With r²SCAN+rVV10, we obtain for Bi2CaBa2 [Ibam, No. 72] an elastic constant (C11) of 31.9 GPa, an elastic constant (C12) of 27.4 GPa, an elastic constant (C13) of 17.8 GPa, an elastic constant (C22) of 54.5 GPa, an elastic constant (C23) of 11.9 GPa and an elastic constant (C33) of 49.9 GPa. Calculations on C6H13NO4 [P2/c, No. 13] with r²SCAN+rVV10 yield an elastic constant (C44) of 0.3 GPa, an elastic constant (C55) of 16.8 GPa, an elastic constant (C66) of 7.9 GPa, an elastic constant (C15) of -8.3 GPa, an elastic constant (C25) of 1.4 GPa and an elastic constant (C35) of -19.6 GPa. Calculations on C7H2AgI3O2 [P2_1/c, No. 14] with r²SCAN+rVV10 yield an elastic constant (C44) of 15.6 GPa, an elastic constant (C55) of 8.9 GPa, an elastic constant (C66) of 11.5 GPa, an elastic constant (C15) of -4.5 GPa, an elastic constant (C25) of 2.4 GPa and an elastic constant (C35) of -9.0 GPa. Calculations on Ni6ZrSc5 [Cmmm, No. 65] with r2SCAN meta-GGA yield an elastic constant (C44) of 49.3 GPa, an elastic constant (C55) of 47.9 GPa and an elastic constant (C66) of 48.8 GPa.